Simulation summary

Formula & Symmetry & Case & Theory & Result \\
\hline
AlGa$_{2}$N$_{2}$As & Imm2 & substitutional In on the Al site (In$_{\mathrm{Al}}$), site fraction 1/5 & HSE & density of states within about 0.4 eV of the Fermi energy 0.048 states/eV per atom \\
SbO2 & Pnna & - & r²SCAN & average QTAIM charge of Sb 2.59 e; average QTAIM charge of O -1.30 e \\